{"formula": "AgRh2F12", "sg": "P-1", "xc": "PBEsol+U", "total (electronic + ionic) dielectric constant": 6.0}
{"formula": "Ga2S3", "sg": "I41md", "xc": "r2SCAN and r2SCAN+rVV10", "total (electronic + ionic) dielectric constant": 7.3, "observed": "Ga2S3 (γ, F-43m): static permittivity = 7.5 (298 K, infrared reflectivity)"}
{"formula": "molybdenum trioxide", "sg": "P63", "case": "-1.2% biaxial strain in the (10-10) plane", "xc": "r2SCAN", "total (electronic + ionic) dielectric constant": 16.8, "observed": "unstrained MoO3 (Pnma): static permittivity = 35 (298 K)"}
{"formula": "potassium uranate", "sg": "Cmmm", "xc": "PBEsol", "total (electronic + ionic) dielectric constant": 7.1}
{"formula": "BaSr2Hf2O7", "sg": "I4/mmm", "xc": "r2SCAN", "total (electronic + ionic) dielectric constant": 46.3}
{"formula": "RbKCaSnO4", "sg": "P2/m", "xc": "r2SCAN", "total (electronic + ionic) dielectric constant": 10.6}
{"formula": "BeZnTe2", "sg": "P-4m2", "case": "-1.6% uniaxial strain along [110]", "xc": "PBEsol", "total (electronic + ionic) dielectric constant": 10.0}
{"formula": "ordered Sr0.5Ca0.5TiN2", "sg": "P4mm", "xc": "PBEsol", "remark": "doubtful", "total (electronic + ionic) dielectric constant": 35.4}
{"formula": "magnesium titanate", "sg": "P4mm", "xc": "PBEsol", "total (electronic + ionic) dielectric constant": 14.5, "observed": "MgTiO3 (R-3): static permittivity = 16 (ceramic, at 1 MHz)"}
{"formula": "Sr4In6O12S", "sg": "I-43m", "xc": "PBEsol", "total (electronic + ionic) dielectric constant": 8.2}
{"formula": "Y2LuAlO6", "sg": "R-3", "xc": "r2SCAN", "total (electronic + ionic) dielectric constant": 18.3}
{"formula": "InGaAlAs3", "sg": "Cc", "case": "on the lattice of InGaAlP3", "xc": "PBEsol", "remark": "doubtful", "total (electronic + ionic) dielectric constant": 12.9}
{"formula": "bismuth scandate", "sg": "R3m", "xc": "r2SCAN", "total (electronic + ionic) dielectric constant": 15.3}
{"formula": "Ag3TaTe4", "sg": "P-43m", "xc": "r2SCAN and r2SCAN+rVV10", "total (electronic + ionic) dielectric constant": 7.2}
{"formula": "lead titanate", "sg": "P21/m", "case": "+3% biaxial strain in the (100) plane", "xc": "r2SCAN", "total (electronic + ionic) dielectric constant": 29.3, "observed": "unstrained PbTiO3 (phase not stated): static permittivity = 200 (approximate, ceramic with PbTiO3 main phase)"}
{"formula": "Na4MgSi2Se6", "sg": "C2", "xc": "r2SCAN", "total (electronic + ionic) dielectric constant": 9.7}